DFT results

Fr$_3$HBr$_2$ in P$\bar{3}$m1, #164
functional: HSE06 hybrid DFT
cell volume (Z = 1): 281.8 Å³

InCuAl$_2$O$_4$ in P$\bar{6}$m2, #187
functional: PET-OMAD-S (machine-learned potential)
cell volume V: 87.21 Å³
number of atoms in the cell: 8
volume per atom: 10.90 Å³

Hf$_3$Si$_2$ in P4/mbm, #127
functional: GGA-PBEsol
cell volume (Z = 2): 175.6 Å³

WSSe in P3m1
functional: PET-OMat-S+D3(BJ) (machine-learned potential)
unit cell volume: 225.2 Å³
number of atoms in the cell: 12

Ni$_3$Pt in Fm$\bar{3}$m, #225
functional: revPBE
cell volume: 200.8 Å³
number of atoms in the cell: 16

Sn3S5Se in P31m
functional: HSE06+D3
unit cell volume: 215.8 Å³
number of formula units Z: 1

BaMgHg$_2$Al$_2$ in P$\bar{3}$m1, #164
functional: r2SCAN meta-GGA
volume of the unit cell (6 atoms): 149.7 Å³
volume per atom: 24.95 Å³

HfTi12Sn3 in Pmmm
functional: r2SCAN meta-GGA
cell volume V (16 atoms): 293.0 Å³

LiZrIrGe in F$\bar{4}$3m, #216
functional: vdW-DF-cx
unit cell volume (Z = 4): 244.5 Å³
volume per atom: 15.28 Å³

Mg2Hg2STe3 in R3m
functional: r2SCAN meta-GGA
cell volume (hexagonal axes): 767.8 Å³
number of formula units Z: 3

GaAl$_2$Si$_2$As$_3$ in P6$_3$mc, #186
functional: r2SCAN+rVV10
unit cell volume (16 atoms): 351.8 Å³

Y$_2$Zn$_{17}$ in R$\bar{3}$m, #166
functional: DFT-LDA
volume of the conventional unit cell (hexagonal axes, Z = 3): 798.9 Å³